DFT results

Task: estimate the MACE-MPA-0+D3(BJ) (machine-learned potential) result for LiKS<sub>2</sub> [P6<sub>3</sub>/mmc, no. 194].
Answer: unit cell volume 176.5 Å³ and number of formula units Z 2

Task: estimate the r²SCAN+rVV10 result for Cd<sub>4</sub>PTe<sub>2</sub>I [Pmn2<sub>1</sub>, no. 31].
Answer: unit cell volume 529.9 Å³ and number of atoms in the cell 16